Computed values

Formula	Space group	Case	Functional	Remark	Result
cubic zirconium(IV) nitride	-	Va_N defect	r²SCAN with HSE06 band edges	further charges may be stable	transition level ε(+2/+3) measured from the VBM 0.66 eV; transition level ε(+2/+3) measured down from the CBM 0.90 eV; transition level ε(+1/+2) measured from the VBM 0.94 eV; transition level ε(+1/+2) measured down from the CBM 0.62 eV; transition level ε(0/+1) measured from the VBM 1.56 eV; transition level ε(0/+1) measured down from the CBM 0.00 eV
6H-zinc sulphide	-	H_i defect	hybrid DFT (HSE06)	-	transition level ε(-1/+1) measured from the VBM 2.23 eV; transition level ε(-1/+1) measured down from the CBM 1.16 eV
monoclinic MgBe2Te3	Cc, #9	Va_Be defect, 4a site at (0.5, 0.24, 0.99)	hybrid DFT (HSE06)	further charges may be stable	transition level ε(-2/-1) measured from the VBM 0.94 eV; transition level ε(-2/-1) measured down from the CBM 1.82 eV
rhombohedral magnesium sulfide	R3m, #160	Sc_Mg defect, 3a site at (0, 0, 0.22)	hybrid DFT (HSE06)	further charges may be stable	transition level ε(0/+1) measured from the VBM 3.78 eV; transition level ε(0/+1) measured down from the CBM 0.75 eV
orthorhombic SrLaAgSe2S	Cmcm, #63	F_S defect	r²SCAN+rVV10 with HSE06 band edges	further charges may be stable	transition level ε(-1/+1) measured from the VBM 1.73 eV; transition level ε(-1/+1) measured down from the CBM 0.58 eV
amorphous WO3	-	As on W's site, mean over sites	hybrid DFT (HSE06)	this method failed its lab check; a learned potential made the glass; often metastable	transition level ε(-2/-1) measured from the VBM 3.61 eV; transition level ε(-2/-1) measured down from the CBM 0.16 eV
orthorhombic arsenic(V) oxide	P2_12_12_1, #19	Va_O defect, 4a site at (0.1, 0.32, 0.54)	r²SCAN with HSE06 band edges	-	transition level ε(+1/+2) measured from the VBM 2.52 eV; transition level ε(+1/+2) measured down from the CBM 1.25 eV; transition level ε(0/+1) measured from the VBM 2.56 eV; transition level ε(0/+1) measured down from the CBM 1.21 eV; transition level ε(-1/0) measured from the VBM 3.23 eV; transition level ε(-1/0) measured down from the CBM 0.54 eV
orthorhombic Rb2Li14Pb3O14	Immm, #71	Va_Rb defect	DD-RSH-CAM	further charges may be stable	transition level ε(-1/0) measured from the VBM 1.80 eV; transition level ε(-1/0) measured down from the CBM 3.21 eV
triclinic HfZr3O8	P1, #1	N_O defect, 1a site at (0.34, 0.36, 0.4)	r²SCAN with HSE06 band edges	further charges may be stable	transition level ε(+2/+3) measured from the VBM 1.48 eV; transition level ε(+2/+3) measured down from the CBM 4.06 eV; transition level ε(+1/+2) measured from the VBM 1.64 eV; transition level ε(+1/+2) measured down from the CBM 3.90 eV; transition level ε(0/+1) measured from the VBM 1.67 eV; transition level ε(0/+1) measured down from the CBM 3.87 eV
CuBS2	I-42d	B vacancy	r²SCAN with HSE06 band edges	-	transition level ε(0/+1) measured from the VBM 0.28 eV; transition level ε(0/+1) measured down from the CBM 2.49 eV; transition level ε(-3/-2) measured from the VBM 1.03 eV; transition level ε(-3/-2) measured down from the CBM 1.73 eV
rhombohedral SrLaSbTe	R3m, #160	O_Sb defect	r²SCAN+rVV10 with HSE06 band edges	-	transition level ε(0/+1) measured from the VBM 0.90 eV; transition level ε(0/+1) measured down from the CBM 0.01 eV
Sr3B2S6	C2/c	B vacancy	r²SCAN with HSE06 band edges	further charges may be stable	transition level ε(-1/+1) measured from the VBM 1.56 eV; transition level ε(-1/+1) measured down from the CBM 1.74 eV; transition level ε(-3/-1) measured from the VBM 2.54 eV; transition level ε(-3/-1) measured down from the CBM 0.76 eV